DFT results

Ba4Pt2Cl in R-3m
functional: r2SCAN+rVV10
real part of the dielectric constant at a wavelength of 633 nm: -0.89
ε2 at 633 nm: 3.5

Pd₈Se₂S in C2/m, No. 12
functional: r2SCAN meta-GGA
real part of the dielectric constant at a wavelength of 633 nm: -2.0
ε2 at 633 nm: 20

BiSn₂Ca₂ in P4/mbm, No. 127
functional: r2SCAN+rVV10
real part of the dielectric constant at a wavelength of 633 nm: -11
ε2 at 633 nm: 22

InNi₂Mg in P4/mmm, No. 123
functional: r2SCAN meta-GGA
real part of the dielectric constant at a wavelength of 633 nm: -3.1
ε2 at 633 nm: 10

Ni₆Sb in R3̄m, No. 166
functional: r2SCAN meta-GGA
real part of the dielectric constant at a wavelength of 633 nm: -4.6
ε2 at 633 nm: 17

SnAu₂La₂ in P4/mbm, No. 127
functional: r2SCAN meta-GGA
real part of the dielectric constant at a wavelength of 633 nm: -5.7
ε2 at 633 nm: 19

In3SbTe2 in Immm
functional: r2SCAN+rVV10
real part of the dielectric constant at a wavelength of 633 nm: 14
ε2 at 633 nm: 20

WTa in Cmmm, No. 65
functional: r2SCAN meta-GGA
ε2 at 633 nm: 23

PbCaLi in P6̄m2, No. 187
functional: r2SCAN meta-GGA
real part of the dielectric constant at a wavelength of 633 nm: 5.6
ε2 at 633 nm: 13

BiIn₂Pt₃ in Cmcm, No. 63
functional: r2SCAN meta-GGA
real part of the dielectric constant at a wavelength of 633 nm: -7.4
ε2 at 633 nm: 15

Cu₄Pd₈Y in I4/mmm, No. 139
functional: r2SCAN meta-GGA
real part of the dielectric constant at a wavelength of 633 nm: -3.1
ε2 at 633 nm: 21

Y2Ga3Al2 in Cmcm
functional: r2SCAN meta-GGA
real part of the dielectric constant at a wavelength of 633 nm: -0.25
ε2 at 633 nm: 32

La2ZnAl3 in Fmmm
functional: r2SCAN meta-GGA
real part of the dielectric constant at a wavelength of 633 nm: 0.34
ε2 at 633 nm: 23

SnZn₂Pt₉ in P4/mmm, No. 123
functional: r2SCAN meta-GGA
real part of the dielectric constant at a wavelength of 633 nm: 3.1
ε2 at 633 nm: 39

Au₂Pt₅Mg in I4/mmm, No. 139
functional: r2SCAN meta-GGA
real part of the dielectric constant at a wavelength of 633 nm: -14
ε2 at 633 nm: 26

IrNi₃ in I4/mmm, No. 139
functional: r2SCAN meta-GGA
real part of the dielectric constant at a wavelength of 633 nm: -15
ε2 at 633 nm: 30